Simulation summary

1. Sc2Pd2ZnAu in Amm2: PBEsol unit cell volume 199.9 Å³, number of atoms in the cell 12
2. C6H14CuN2O6 in P2_1: r2SCAN+rVV10 unit cell volume 472.1 Å³, number of atoms in the cell 58, volume per atom 8.140 Å³
3. Bi8S3 in R-3m: r2SCAN+rVV10 unit cell volume (hexagonal axes, Z = 3) 1016 Å³
4. CaCuAs in P4/nmm: rMS-RPBEl unit cell volume 119.4 Å³, number of atoms in the cell 6
5. Cu3Zn2Ga in Cmmm: r²SCAN unit cell volume (12 atoms) 151.7 Å³, volume per atom 12.64 Å³
6. SnGeC3Si7 in Cm: PET-OMat-S (machine-learned potential) unit cell volume (Z = 2) 372.3 Å³
7. LiB2N2 in Cm: r2SCAN+rVV10 unit cell volume 355.2 Å³, number of formula units Z 8, volume per atom 8.880 Å³
8. Zr6PtSn in Pm-3: AM05 unit cell volume 163.5 Å³, number of atoms in the cell 8
9. CsLi2F3 in I4/mmm: HSE06 unit cell volume (Z = 2) 164.0 Å³
10. alpha-CsCl in Pm-3m: PBEsol unit cell volume (Z = 1) 67.06 Å³, volume per atom 33.53 Å³
11. CsAgF5 in P2_1: PBEsol unit cell volume (Z = 2) 269.5 Å³
12. Nb6VNi in I4/mmm: r²SCAN unit cell volume 265.6 Å³, number of formula units Z 2
13. HoCo2Ga in Pmma: r²SCAN unit cell volume (Z = 2) 129.0 Å³, volume per atom 16.13 Å³
14. Pt2In3 in P-3m1: HSE12s unit cell volume 99.96 Å³, number of atoms in the cell 5, volume per atom 19.99 Å³
15. Co2SiGe in Cm: PBEsol unit cell volume 194.3 Å³, number of formula units Z 4, volume per atom 12.14 Å³
16. Pd2GeSi in P4mm: PBE unit cell volume 61.59 Å³, number of formula units Z 1
17. Fr2RbIrF6 in Fm-3m: r²SCAN unit cell volume 821.2 Å³, number of atoms in the cell 40, volume per atom 20.53 Å³
18. Cd2SnSe3S in Cm: HSE06 unit cell volume (14 atoms) 414.2 Å³
19. Ge5SiN8 in Pm: revPBE unit cell volume 175.4 Å³, number of formula units Z 1, volume per atom 12.53 Å³
20. NiBBi in Pnma: r2SCAN+rVV10 unit cell volume 197.2 Å³, number of formula units Z 4
21. Cm5PS4 in R-3m: r²SCAN unit cell volume (hexagonal axes) 681.0 Å³, number of atoms in the cell 30, volume per atom 22.70 Å³
22. Ba3SeS2 in P-3m1: HSE06 unit cell volume (Z = 1) 204.4 Å³
23. MgCdSi2As4 in I-4: PET-MAD-S 1.6 (machine-learned potential) unit cell volume (16 atoms) 379.1 Å³
24. PdNiGe in P4/nmm: LDA unit cell volume (Z = 2) 77.74 Å³